Computed values

Within PBEsol, GaCu2InO4 (P-3m1) is found to have a volume of the conventional unit cell of 100.2 Å³, a number of atoms in the cell of 8 and a volume per atom of 12.52 Å³.

Ti2Hf2O (No. 123) was studied in BEEF-vdW, where its unit cell volume (5 atoms) equals 81.63 Å³.

Within PBEsol, CoRh3 (No. 194) is found to have a unit-cell volume of 103.4 Å³ and a number of formula units Z of 2.

Within PBEsol, ZrAl2SrO6 (No. 121) is found to have a conventional cell volume of 203.0 Å³ and a number of formula units Z of 2.

Within r2SCAN, ZnRhNi14 (No. 38) is found to have a unit-cell volume (32 atoms) of 349.4 Å³.

Within HSEsol, BeHg7Tl24Br40 (No. 119) is found to have a unit-cell volume of 4535 Å³ and a number of formula units Z of 2.

Li5Pt (P-62m) was studied in HSE06, where its unit cell volume equals 91.68 Å³, its number of formula units Z equals 1 and its volume per atom equals 15.28 Å³.

Within PBEsol, LaSeO (No. 139) is found to have a unit cell volume (12 atoms) of 258.9 Å³ and a volume per atom of 21.57 Å³.